Computed values

| formula | symmetry | system | method | remark | result |
|---|---|---|---|---|---|
| ordered Ga0.25Al0.75N | No. 8 | electron carriers | HSE06 with spin–orbit coupling | - | S at carrier concentration 1e+18 cm⁻³ and T = 900 K -476 μV/K; S at carrier concentration 1e+19 cm⁻³ and T = 900 K -281 μV/K; S at carrier concentration 1e+20 cm⁻³ and T = 900 K -113 μV/K |
| Mn6GaGe | No. 123 | +2% biaxial strain in the (100) plane | HSEsol | doubtful | energy relative to the unstrained structure 5.106 meV/atom; mean in-plane normal stress in the tension-positive convention 2.505 GPa |
| AgCuS6 | No. 12 | two-dimensional structure, 2 layers | r2SCAN+D3(BJ) | doubtful: the cells may differ in a second way, such as a distortion that only some of them made, so their differences needn't come from the stated change | energy of cleavage 0.31 J m-2 |
| ZrAuIn | No. 189 | (10-10) facet, 18.7 Å film | PET-OMat-S (machine-learned potential) | - | surface energy γ 1.31 J m-2 |
| YPt2Si | Pnma | (100) surface, ending in Y over Si | r2SCAN | - | outward relaxation of surface Y atoms relative to the slab center -0.22 Å |
| MnFeI4 | No. 112 | - | r2SCAN+U+rVV10 | - | V_zz(I) -27.6 ×10²¹ V/m²; η of the EFG at I 0.76; I quadrupolar coupling magnitude 460 MHz; highest ν_NQR(I) 127 MHz |
| Cs2CN2 | No. 71 | - | r2SCAN+rVV10 | - | ΔE_f -0.61 eV per atom |
| LiInNpBr6 | P-31c | - | r2SCAN+rVV10 | - | mean atomic volume 33.0 Å3/atom |